{"formula": "YTi2Al4", "sg": "I4/mmm", "xc": "r²SCAN", "theoretical band gap [eV]": 0.00}
{"formula": "TiFeIrAl intermetallic", "sg": "F-43m", "xc": "r²SCAN", "mean electronic permittivity": 28.50}
{"formula": "Sr2IrPd3Sb4 (strontium iridium palladium antimonide)", "sg": "P-4m2", "xc": "r²SCAN", "permittivity at 633 nm (ε1)": -4.5, "permittivity at 633 nm (ε2)": 8.6}
{"formula": "BaCuAsSe3", "sg": "P2_1/m", "xc": "r2SCAN + SOC", "valence spin splitting [meV]": 0.00, "valence spin splitting coefficient α [eV Å]": 0.00, "conduction spin splitting [meV]": 0.00, "conduction spin splitting coefficient α [eV Å]": 0.00}
{"formula": "NiRhTe4 (nickel rhodium telluride)", "sg": "C2/m", "xc": "r2SCAN+rVV10", "states at Fermi level with spin-orbit coupling [per eV per atom]": 0.35}
{"formula": "NiFe intermetallic", "sg": "I4_1/amd", "case": "(110)-oriented surface, 9.9-Å-thick slab", "xc": "HSE12s", "density of states within about 0.2 eV of the Fermi level [states/eV per atom]": 0.238, "spin polarisation near the Fermi level [%]": 5.32, "largest spin moment on one atom [μB]": 3.453}
{"formula": "CdZnSeS", "sg": "P3m1", "xc": "r²SCAN", "electron Frohlich coupling": 0.487, "electron polaron binding [meV]": 16, "electron polaron mass [m_e]": 0.16, "hole Frohlich coupling": 1.15, "hole polaron binding [meV]": 38, "hole polaron mass [m_e]": 1.2}
{"formula": "LaOI", "sg": "P4/nmm", "case": "temp. 600 K", "xc": "r2SCAN+rVV10", "lattice thermal conductivity [W/(m K)]": 2.8, "isotopically pure lattice thermal conductivity [W/(m K)]": 2.8, "lattice thermal conductivity in 100 nm grains [W/(m K)]": 2.3, "lattice thermal diffusivity [mm²/s]": 1.8, "isochoric heat capacity [MJ/(m³ K)]": 1.54, "heat capacity weighted anharmonic linewidth percent of frequency": 3.5}
{"formula": "Ba2Rh12Sb7 (barium rhodium antimonide)", "sg": "P-6", "xc": "r²SCAN", "theoretical band gap [eV]": 0.00}
{"formula": "Zr5CBi3", "sg": "P6_3/mcm", "xc": "r²SCAN", "volume [Å³ per atom]": 21.2}
{"formula": "NaLiCO3", "sg": "P-62m", "xc": "r²SCAN", "electrons per atom (filled shells, C 2p)": 1.4, "band centre from the valence band top (filled shells, C 2p) [eV]": -5.96, "electrons per atom (filled shells, O 2p)": 4.9, "band centre from the valence band top (filled shells, O 2p) [eV]": -3.08}
{"formula": "YCoIn5 intermetallic", "sg": "P4/mmm", "xc": "r²SCAN", "states at the Fermi level per eV per atom of its element (Y 4d)": 0.38, "states at the Fermi level per eV per atom of its element (Co 3d)": 0.68, "states at the Fermi level per eV per atom of its element (In 5s)": 0.034, "states at the Fermi level per eV per atom of its element (In 5p)": 0.18}